| Formula | Symmetry | Case | Method | Remark | Result |
|---|---|---|---|---|---|
| Ag10Ge3S11 | P-1 | - | r2SCAN meta-GGA | - | VB1–VB2 splitting 0.00 eV |
| CaF2 | Pnma | - | r2SCAN meta-GGA | - | VB1–VB2 splitting 0.00 eV |
| K6Br3Cl2F | C2/m | - | r²SCAN+rVV10 | - | E above hull 38 meV per atom; cohesive energy Ec 3.33 eV atom⁻¹; density ρ 2.58 g/cm³ |
| NaCa3Zr4N8 | R-3m | - | r2SCAN meta-GGA | - | enthalpy of formation -1.56 eV atom⁻¹ |
| Pb3MgS2Se2 | R-3m | - | MACE-MPA-0 (machine-learned potential) | - | softest optical mode frequency at q = 0 (negative if unstable) 34.66 cm-1 |
| Rb2NaMnF6 | I4/mmm | - | Boltzmann equation in the hybrid HSE06 | without scattering by spins | ratio of maximum to minimum directional lattice thermal conductivity at 300 K from the Boltzmann transport equation with HSE06 1.10; min. principal κL (300 K, BTE, HSE06) 1.35 W m⁻¹ K⁻¹; orientation-averaged phonon thermal conductivity at 300 K calculated with the HSE06 hybrid functional 1.4 W m⁻¹ K⁻¹ |
| BaAg2TiS4 | I222 | - | r2SCAN meta-GGA | - | enthalpy of formation -1.26 eV atom⁻¹ |
| Ta3NbMoS10 | R3m | - | DFT-LDA | - | electronic density of states near the Fermi level (within about 0.4 eV) 0.546 states/eV per atom |
| ScRh2Ge | Cmcm | - | r2SCAN meta-GGA | - | reflectivity at 450 nm 43 %; reflectivity at 550 nm 47 %; reflectivity at 633 nm 51 %; reflectivity at 650 nm 51 % |
| C occupying the Si site at the SiO2/Si(111) boundary, abrupt model | - | 1.95×10¹⁴ per cm² | r2SCAN meta-GGA | energies inside the oxide are probably several eV too high; an idealized interface; this method failed its lab check | energy for Si-site substitution in the SiO2 interior with respect to the main interfacial site 5.51 eV |
| Fe2MoO4 | C2/m | - | HSE06 hybrid DFT | - | maximum absolute local magnetic moment on Fe (atomic-sphere integration) 3.76 Bohr magnetons; maximum absolute local magnetic moment on Mo (atomic-sphere integration) 1.70 Bohr magnetons |
| RbCa3Nb4O13 | Pmc2_1 | (100) surface | r2SCAN meta-GGA | - | workfunction 1.35 eV |
| amorphous germanium-selenium (30 at.% Ge and 70 at.% Se) | - | - | a learned potential | - | density ρ 3.898 g/cm³; number density n 30.459 atoms/nm³; ⟨CN⟩ 2.604 |
| Li2TlICl2 | I-42m | - | DFT-LDA | - | electron effective mass m* 0.47 m0 |
| Mg3HgTe4 | P-43m | point defect N_Te | HSE06 hybrid DFT | - | transition level (3+/1+) above Ev 0.21 eV; transition level (3+/1+) below Ec 1.77 eV; donor level (1+/0) above Ev 0.50 eV; donor ionization energy (1+/0) 1.49 eV; acceptor ionization energy (0/1−) 0.52 eV; acceptor level (0/1−) below Ec 1.46 eV |
| Im-3m Mo(110)/C2/c Ta2O5(110) | - | - | r²SCAN+rVV10 | - | shortest film–substrate distance 2.21 angstrom; interface dipole potential step ΔV 0.93 eV |